Crystal & Symmetry & System & Method & Remark & Result \\
\hline
AgPd(SO₄)₂ & P1̄ & - & r²SCAN & - & silver 4d occupation number per atom 10; band center ε_4d − E_VBM of occupied Ag states -1.15 eV; palladium 4d occupation number per atom 8.2; band center ε_4d − E_VBM of occupied Pd states -3.03 eV; sulfur 3p occupation number per atom 1.2; band center ε_3p − E_VBM of occupied S states -7.05 eV \\
Sr₂Pt₄Zn₃Al & P4̄m2 & - & r²SCAN & metallic, and in good metals electrons carry most of the heat & K/μ 3.44; longitudinal sound velocity 3.74 km s⁻¹; shear sound velocity 1.71 km s⁻¹; Debye sound velocity v_D 1.93 km s⁻¹; characteristic Debye temperature Θ 213 K; lower limit of lattice thermal conductivity 0.55 W m⁻¹ K⁻¹ \\
Cs2KRbCa4Sb4 & I4mm & - & SCAN+rVV10 & - & volume per atom 41.4 Å³/atom \\
Ca(OH)Cl·4H₂O & P1̄ & - & r²SCAN+rVV10 shifted to the HSE06 gap & - & E_onset (direct absorption, α = 1/μm) 6.41 eV; theoretical onset energy in excess of the band gap E_g 0.11 eV; E_onset (direct absorption, α = 10/μm) 7.08 eV; direct absorption coefficient at 589 nm 0.00 per μm; theoretical maximum power conversion efficiency of a 0.5 μm thick solar cell from direct absorption 0.0 % \\
ZrS₃ & - & Cl_S (3-fold site) in a sheet, 8.33% Cl & vdW-DF2 & doubtful & net spin magnetic moment per cell 0.200 μB; maximum atom-resolved spin moment 0.076 μB \\
YMgPtCu & F4̄3m & - & r²SCAN & - & density of electronic states at ε_F 0.58 per eV per atom \\
Al(111)/C-terminated antiperovskite-type Ti₃AlC(001) interface & - & - & r²SCAN+rVV10 & this method failed its lab check & work of separation (WoS) 2.83 J/m²; effective work of adhesion min(W_sep, 2γ_metal) 2.06 J/m²; equilibrium contact angle 0 ° \\
Ag₈Se₆S & Pm3̄ & - & r²SCAN+rVV10 & - & VB1–VB2 splitting 0.12 eV \\